Compound & Symmetry & Functional & Result \\
\hline
BIBO (bismuth triborate) & - & r²SCAN, at 300 K with vibrations & unit-cell volume 231.0 Å³; number of formula units Z 2 \\
trigonal Sn3AgPd2Mg3Li & P3m1 & r²SCAN+rVV10 & unit-cell volume (Z = 1) 195.5 Å³ \\
tetragonal Ni2FeTa & P4/mmm & GGA-PBEsol & unit-cell volume 47.40 Å³; number of formula units Z 1 \\
rhombohedral YAuTe2 & R3m & vdW-DF-C09 & unit-cell volume (hexagonal axes, Z = 3) 384.8 Å³ \\
KAgF4 & I4/mcm & optB88-vdW & unit-cell volume 396.7 Å³; number of atoms in the cell 24 \\
orthorhombic Bi2La3Te & Immm & r²SCAN+rVV10 & unit-cell volume (Z = 2) 425.8 Å³ \\
trigonal tin selenide & P3m1 & r²SCAN+rVV10 & unit-cell volume (Z = 1) 61.00 Å³ \\
trigonal GaAlNAs & P3m1 & MACE-MPA-0 (machine-learned potential) & unit-cell volume 64.72 Å³; number of formula units Z 1 \\
Be3ZnSSe3 & R3m & PBEsol+D3(BJ)+U & unit-cell volume (hexagonal axes, 24 atoms) 405.0 Å³; volume per atom 16.88 Å³ \\
rhombohedral SnZn2SiO6 & R3 & DFT-LDA & unit-cell volume (hexagonal axes) 290.5 Å³; number of formula units Z 3 \\
CaScTiIr2 & I-4m2 & r²SCAN & unit-cell volume 203.7 Å³; number of atoms in the cell 10; volume per atom 20.37 Å³ \\
orthorhombic AuNi2La2 & Cmmm & PET-OMat-S (machine-learned potential) & unit-cell volume (Z = 2) 217.2 Å³ \\